With DFT (r2SCAN), we obtain for Remeika phase Sm3Rh4Sn13 a mean Bader basin volume (Sm) of 19.8 Å³, a mean Bader basin volume (Rh) of 20.8 Å³ and a mean Bader basin volume (Sn) of 24.3 Å³.
With DFT (r2SCAN), we obtain for Ge2Si in P63/mmc a volume of 17 Å³ per atom.
Calculations on MnIr2Se4 in Fd-3m (temperature: 300) with DFT (r2SCAN) (remark: without scattering by spins) yield a lattice thermal conductivity in its best direction at 300 K by the Boltzmann equation in r2SCAN of 17.90 W/(m K), a mean lattice thermal conductivity with one isotope of each element at 300 K by the Boltzmann equation in r2SCAN of 18.27 W/(m K), a lattice thermal conductivity along a at 300 K by the Boltzmann equation in r2SCAN of 17.90 W/(m K), a lattice thermal conductivity along b at 300 K by the Boltzmann equation in r2SCAN of 17.90 W/(m K) and a lattice thermal conductivity along c at 300 K by the Boltzmann equation in r2SCAN of 17.90 W/(m K).
With DFT (r2SCAN), we obtain for double perovskite Sr2DyRuO6 a hole mass (along b) of 2.2 m_e and a hole mass (along a) of 2.6 m_e.
With r2SCAN+rVV10, we obtain for the gold (001)/spinel-structured magnesium gallate (001) interface (remark: this method failed a lab check: a work of adhesion's change between two substrates) a work of separation of 0.82 J/m², a work of adhesion (at most twice the metal's surface energy) of 0.82 J/m² and a contact angle of 114 degrees.
Calculations on BaAg2AlF8 in P-1 with DFT (r2SCAN) yield an elastic constant (C11) of 91.1 GPa, an elastic constant (C12) of 40.2 GPa, an elastic constant (C13) of 44.7 GPa, an elastic constant (C22) of 64.5 GPa, an elastic constant (C23) of 36.2 GPa and an elastic constant (C33) of 120 GPa.
Calculations on Mn7OF18 in P-1 with r2SCAN+U+rVV10 yield a largest atomic moment of 4.16 μB and a magnetisation of 0.00 T.
Calculations on HfVNi2Cu2Al2 in P-4m2 with r2SCAN with spin–orbit coupling yield an orbital moments (spins along c, V) of 0.005 μB and an orbital moments (spins along b, V) of 0.003 μB.
With r2SCAN+U, we obtain for Zn2CrO4 in Imma a field gradient Vzz (Cr) of -6.22 ×10²¹ V/m², a field gradient's asymmetry (Cr) of 0.94, a quadrupole coupling size (Cr) of 22.6 MHz and a highest NQR line (Cr) of 12.8 MHz.
With DFT (r2SCAN), we obtain for Sn3Mg3S5Te in P3m1 a formation energy of -0.9 eV per atom.
With r2SCAN+rVV10, we obtain for the tetragonal zirconia (101)/hexagonal molybdenum disulfide (0001) interface a work of separation of 0.355 J/m², a shortest distance across of 2.92 Å and an interface dipole of -0.0130 eV.
With DFT (r2SCAN), we obtain for Ca6Mg5Sn in Cmmm a permittivity at 633 nm (ε1) of -7.8 and a permittivity at 633 nm (ε2) of 13.
Calculations on Hf3NiGe3 in C2/m with DFT (r2SCAN) yield an electrons per atom (filled shells, Hf 5d) of 3.2, a band centre from the Fermi level (filled shells, Hf 5d) of -2.68 eV, an electrons per atom (filled shells, Ni 3d) of 8.9, a band centre from the Fermi level (filled shells, Ni 3d) of -2.53 eV, an electrons per atom (filled shells, Ge 4s) of 1.3 and a band centre from the Fermi level (filled shells, Ge 4s) of -9.76 eV.
With HSE06+D3, we obtain for SiH4 in C2/c (at a pressure of 8 GPa) (remark: doubtful: two programs disagree under rev-vdW-DF2) a lattice constant c of 6.879 Å and a change in volume of -42.23 %.
Calculations on Nb2Fe3Cu in P6_3/mmc with DFT (r2SCAN) yield a formation energy of 0.0 eV per atom.
Calculations on RbMnPaN3 in P2_1/m with r2SCAN shifted to the HSE06 gap yield a calculated onset above band gap of 0.00 eV, an onset of direct absorption at 10 per μm of 2.51 eV, a direct absorption at 589 nm of 0.00 per μm and an efficiency of an ideal solar cell 0.5 μm thick by direct absorption of 12.7 %.
Calculations on Mo2As3 in C2/m with DFT (r2SCAN) yield a formation energy of -0.3 eV per atom.
With OFR2, we obtain for kesterite Cu2ZnGeSe4 a formation energy of -0.4 eV per atom.
With DFT (r2SCAN), we obtain for Cs2KAu3Bi2 in P2_1/m a formation energy of -0.4 eV per atom.
Calculations on rock salt GaTe in Fm-3m with hybrid DFT (HSE06) yield a calculated band gap of 0.0 eV. When GaTe (layered, C2/m) is measured, the band gap is 1.66 eV (300 K).
Calculations on Ba3TeS2 in P-3m1 with r2SCAN+rVV10 yield a bulk modulus of 41 GPa.
With r2SCAN shifted to the HSE06 gap with spin–orbit coupling, we obtain for Ba3Sc2O5I2 in I4/mmm a refractive index at 589 nm (across c) of 2.06 and a refractive index at 589 nm (along c) of 2.08.
With DFT (LDA), we obtain for WNbS4 in P-6m2 a volume of 18 Å³ per atom.
Calculations on VO2 in Pbca with DFT (r2SCAN) yield an energy above competing phases of 33 meV/atom.